{"formula": "WSnO5", "sg": "I4mm, no. 107", "xc": "PET-OMat-S+D3(BJ) (machine-learned potential)", "unit cell volume [Å³]": 266.5, "number of formula units Z": 2}
{"formula": "Ho2TeSe2", "sg": "Immm", "xc": "hybrid DFT (HSE06)", "unit cell volume [Å³]": 316.1, "number of atoms in the cell": 10}
{"formula": "MgHf2Ta4N8H2", "sg": "P-3m1", "xc": "DFT (r2SCAN)", "unit cell volume [Å³]": 174.8, "number of atoms in the cell": 17}
{"formula": "Ta2AlLaO8", "sg": "I-4, no. 82", "xc": "SevenNet-l3i5 (machine-learned potential)", "unit cell volume (24 atoms) [Å³]": 286.1, "volume per atom [Å³]": 11.92}
{"formula": "TcCsCl6", "sg": "R-3m, no. 166", "xc": "PET-MAD-S 1.6 (machine-learned potential)", "unit cell volume (hexagonal axes, 24 atoms) [Å³]": 707.4}
{"formula": "ordered Rb0.75Na0.25BeAs", "sg": "Cm, no. 8", "xc": "r2SCAN+rVV10", "unit cell volume [Å³]": 604.3, "number of atoms in the cell": 24}
{"formula": "FeAgCu2", "sg": "I-4m2", "xc": "DFT (r2SCAN)", "unit cell volume [Å³]": 106.4, "number of formula units Z": 2}
{"formula": "TiWO5", "sg": "P4/n", "xc": "r2SCAN+U", "unit cell volume (14 atoms) [Å³]": 188.2}
{"formula": "Sr6HfO8", "sg": "Fm-3m", "xc": "DFT (PBEsol)", "unit cell volume [Å³]": 1019, "number of atoms in the cell": 60}
{"formula": "BaCu6O8", "sg": "Cmmm", "xc": "DFT (r2SCAN)", "unit cell volume (Z = 2) [Å³]": 375.6}
{"formula": "TiSn4S4Se6", "sg": "P3m1, no. 156", "xc": "CHGNet 0.3.0+D3(BJ) (machine-learned potential)", "unit cell volume (Z = 1) [Å³]": 341.9}
{"formula": "KCu4P3", "sg": "R-3m", "xc": "optB86b-vdW", "unit cell volume (hexagonal axes, 24 atoms) [Å³]": 416.7}
{"formula": "CuCsBr3", "sg": "I4/mmm, no. 139", "xc": "HSEsol", "unit cell volume [Å³]": 600.4, "number of formula units Z": 4}
{"formula": "Pt6SiGe3", "sg": "C2/m", "xc": "DFT (r2SCAN)", "unit cell volume [Å³]": 317.0, "number of atoms in the cell": 20, "volume per atom [Å³]": 15.85}
{"formula": "Pb2In7", "sg": "P-31m, no. 162", "xc": "OFR2", "unit cell volume [Å³]": 240.1, "number of atoms in the cell": 9}
{"formula": "Ag3Ni5", "sg": "Fmmm, no. 69", "xc": "DFT (PBEsol)", "unit cell volume [Å³]": 406.5, "number of atoms in the cell": 32, "volume per atom [Å³]": 12.70}
{"formula": "HfCs2Cl3I3", "sg": "R3m, no. 160", "xc": "SevenNet-l3i5 (machine-learned potential)", "unit cell volume (hexagonal axes) [Å³]": 1154, "number of atoms in the cell": 27, "volume per atom [Å³]": 42.74}
{"formula": "GaHf", "sg": "Cmcm, no. 63", "xc": "DFT (r2SCAN)", "unit cell volume (Z = 4) [Å³]": 147.2}
{"formula": "Cd2MgF6", "sg": "P-31m, no. 162", "xc": "rev-vdW-DF2", "unit cell volume [Å³]": 122.9, "number of atoms in the cell": 9, "volume per atom [Å³]": 13.65}
{"formula": "PtFe", "sg": "Fddd, no. 70", "xc": "BEEF-vdW", "unit cell volume [Å³]": 228.5, "number of atoms in the cell": 16, "volume per atom [Å³]": 14.28}
{"formula": "V4ErGeSi", "sg": "Pnnm, no. 58", "xc": "DFT (PBE)", "unit cell volume (28 atoms) [Å³]": 460.3}
{"formula": "FeTi3S6", "sg": "P-31c", "xc": "DFT (r2SCAN)", "unit cell volume [Å³]": 351.4, "number of formula units Z": 2}
{"formula": "Ti3Te", "sg": "Pm-3m", "xc": "DFT (r2SCAN)", "unit cell volume [Å³]": 70.34, "number of formula units Z": 1}
{"formula": "BInN2", "sg": "I-42d, no. 122", "xc": "PET-OMat-S (machine-learned potential)", "unit cell volume [Å³]": 157.0, "number of atoms in the cell": 16, "volume per atom [Å³]": 9.815}